Computed values

## Ca2HgAsP in Cmc21
DFT (r2SCAN) results
b-axis electron effective mass: 0.15 mₑ
effective mass of electrons along the crystallographic c axis: 0.22 mₑ
electron effective mass along a: 0.22 mₑ

## ScIr$_{3}$Si$_{7}$ in R-3c, valence-band holes
r²SCAN + SOC results
remark: The undoped crystal's own electrons and holes change the coefficient by 10 μV/K or more up to 10²⁰ per cm³ at 300 K, up to 10²⁰ at 600 K and up to 10²⁰ at 900 K, and the second set's often at heavier doping and lower temperature too. Those values, of which some even have their sign reversed, hang on the overlap, and on giving electrons and holes the same relaxation time. HSE06 gives these bands no gap
Seebeck coefficient α for a doping density of 1e+18/cm³ at 600 K: -40 μV K⁻¹
Seebeck coefficient α for a doping density of 1e+19/cm³ at 600 K: -37 μV K⁻¹
Seebeck coefficient α for a doping density of 1e+20/cm³ at 600 K: -5 μV K⁻¹
Seebeck coefficient α for a doping density of 1e+21/cm³ at 600 K: 38 μV K⁻¹

## AgZn$_{2}$GaTe$_{4}$ in I-42m
DFT (r2SCAN) results
NLO coefficient d$_{powder}$: 81.4 pm/V
largest nonlinear optical coefficient d with fundamental and second harmonic polarised in the same direction: 111 pm/V
Miller's delta: 0.173 pm/V

## Ca$_{2}$AgBiS$_{4}$ in Fmm2, lanthanum atom occupying a calcium lattice site, in the growth environment that most promotes this defect
r²SCAN with HSE06 band edges results
formation energy at the VBM for charge state +1: -0.17 eV
formation energy at the VBM for charge state 0: 1.13 eV
formation energy at the VBM for charge state -1: 3.07 eV

## Ba3Cu2O4F2 in I4/mmm
r²SCAN+U results
number of 2p electrons per fluorine atom in filled states: 5.8
VBM-referenced center of mass of the occupied F 2p partial DOS: -4.36 eV

## ThCu2Si2 in I4/mmm
DFT (r2SCAN) results
average interband dielectric loss factor ε″ over the 800–2500 nm band: 28

## Y$_{4}$Rh$_{7}$As$_{6}$ in Im-3m
DFT (r2SCAN) results
modulus of rigidity (G): 64 GPa
modulus of elasticity: 168 GPa

## Gd2GeO5 in P21/c
DFT (r2SCAN) results
rms vibrational amplitude of gadolinium along a single axis at T = 298 K: 0.070 Å
rms vibrational amplitude of germanium along a single axis at T = 298 K: 0.066 Å
rms vibrational amplitude of oxygen along a single axis at T = 298 K: 0.090 Å